{"formula": "Ac3NpO6Cl3", "sg": "P6_3/m", "xc": "r2SCAN", "energy above hull [meV/atom]": 0.0, "cohesive energy [eV/atom]": 6.17, "density [g/cm³]": 7.81, "formation energy with spin-orbit coupling [eV/atom]": -3.426}
{"formula": "CaMgSi2P4", "sg": "I-4", "xc": "r2SCAN", "energy above hull [meV/atom]": 65, "cohesive energy [eV/atom]": 3.94, "density [g/cm³]": 2.39}
{"formula": "ordered Sr1.5Ca0.5UN3", "sg": "C2/m", "xc": "r2SCAN", "energy above hull [meV/atom]": 25, "cohesive energy [eV/atom]": 5.34, "density [g/cm³]": 7.28, "formation energy with spin-orbit coupling [eV/atom]": -1.434}
{"formula": "Hg2SeAt", "sg": "C2", "xc": "r²SCAN+rVV10", "energy above hull [meV/atom]": 30, "density [g/cm³]": 8.42, "formation energy with spin-orbit coupling [eV/atom]": -0.166}
{"formula": "LiTl2AlCl6", "sg": "Fm-3m", "xc": "r2SCAN", "energy above hull [meV/atom]": 27, "cohesive energy [eV/atom]": 3.34, "density [g/cm³]": 4.64, "formation energy with spin-orbit coupling [eV/atom]": -1.585}
{"formula": "ZnSb2", "sg": "P21/c", "xc": "r²SCAN+rVV10", "energy above hull [meV/atom]": 0.0, "cohesive energy [eV/atom]": 2.48, "density [g/cm³]": 5.61, "formation energy with spin-orbit coupling [eV/atom]": -0.055}
{"formula": "PbMnSn2Cl8", "sg": "P-1", "xc": "r²SCAN+U+rVV10", "energy above hull [meV/atom]": 62, "density [g/cm³]": 3.88, "formation energy with spin-orbit coupling [eV/atom]": -1.234}
{"formula": "CsHgPuSe3", "sg": "Cmcm", "xc": "r²SCAN+rVV10", "energy above hull [meV/atom]": 0.0, "cohesive energy [eV/atom]": 3.57, "density [g/cm³]": 7.11, "formation energy with spin-orbit coupling [eV/atom]": -1.336}
{"formula": "C8H20Ga2O2", "sg": "P-1", "xc": "r²SCAN+rVV10", "energy above hull [meV/atom]": 200, "cohesive energy [eV/atom]": 3.98, "density [g/cm³]": 1.62}
{"formula": "CsBaVSe4", "sg": "P2_1/m", "xc": "r²SCAN+rVV10", "energy above hull [meV/atom]": 0.0, "cohesive energy [eV/atom]": 4.18, "density [g/cm³]": 4.64}
{"formula": "K2Po", "sg": "Fm-3m", "xc": "r²SCAN+rVV10", "energy above hull [meV/atom]": 5, "cohesive energy [eV/atom]": 2.49, "density [g/cm³]": 3.34, "formation energy with spin-orbit coupling [eV/atom]": -0.997}
{"formula": "LaBiS3", "sg": "P2_1/c", "xc": "r²SCAN+rVV10", "energy above hull [meV/atom]": 86, "cohesive energy [eV/atom]": 4.62, "density [g/cm³]": 5.68, "formation energy with spin-orbit coupling [eV/atom]": -1.357}
{"formula": "C14H17ClN2O3", "sg": "P-1", "xc": "r²SCAN+rVV10", "energy above hull [meV/atom]": 240, "cohesive energy [eV/atom]": 4.73, "density [g/cm³]": 1.46}
{"formula": "Rb2PmYSe4", "sg": "P2/m", "xc": "r²SCAN+rVV10", "remark": "4f levels left out", "energy above hull [meV/atom]": 3, "density [g/cm³]": 4.83}
{"formula": "CsHgI3", "sg": "C2/m", "xc": "r²SCAN+rVV10", "energy above hull [meV/atom]": 8, "cohesive energy [eV/atom]": 2.11, "density [g/cm³]": 5.26, "formation energy with spin-orbit coupling [eV/atom]": -0.927}
{"formula": "Tl2ScPuS4", "sg": "P2/m", "xc": "r²SCAN+rVV10", "energy above hull [meV/atom]": 19, "cohesive energy [eV/atom]": 4.66, "density [g/cm³]": 6.89, "formation energy with spin-orbit coupling [eV/atom]": -1.498}
{"formula": "NiAs-type manganese monoselenide", "sg": "P6_3/mmc", "xc": "r2SCAN", "energy above hull [meV/atom]": 14, "cohesive energy [eV/atom]": 3.80, "density [g/cm³]": 5.63, "experiment": "MnSe (Fm-3m): cohesive energy = 680 kJ/mol (heats of formation), density = 5.55 g/cm³ (288 K)"}
{"formula": "AcAlIrO6", "sg": "P312", "xc": "r2SCAN", "energy above hull [meV/atom]": 1, "cohesive energy [eV/atom]": 5.80, "density [g/cm³]": 7.47, "formation energy with spin-orbit coupling [eV/atom]": -2.336}
{"formula": "Li2CoI4", "sg": "I-42m", "xc": "r²SCAN+U+rVV10", "energy above hull [meV/atom]": 12, "density [g/cm³]": 4.02, "formation energy with spin-orbit coupling [eV/atom]": -0.871}
{"formula": "AgMoBrCl6", "sg": "P1", "xc": "r²SCAN+rVV10", "energy above hull [meV/atom]": 84, "cohesive energy [eV/atom]": 2.87, "density [g/cm³]": 3.32}
{"formula": "K5Li2PrF10", "sg": "Pnma", "xc": "r2SCAN", "remark": "4f levels left out", "energy above hull [meV/atom]": 0.0, "density [g/cm³]": 3.27}
{"formula": "Y3SbS6", "sg": "Cmc2_1", "xc": "r2SCAN", "energy above hull [meV/atom]": 67, "cohesive energy [eV/atom]": 5.08, "density [g/cm³]": 4.01, "formation energy with spin-orbit coupling [eV/atom]": -1.812}
{"formula": "K2Hg2HfI6", "sg": "C2/m", "xc": "r²SCAN+rVV10", "energy above hull [meV/atom]": 115, "cohesive energy [eV/atom]": 2.70, "density [g/cm³]": 5.16, "formation energy with spin-orbit coupling [eV/atom]": -0.971}
{"formula": "K3RuBr6", "sg": "P21/c", "xc": "r²SCAN+rVV10", "energy above hull [meV/atom]": 35, "cohesive energy [eV/atom]": 3.16, "density [g/cm³]": 3.70}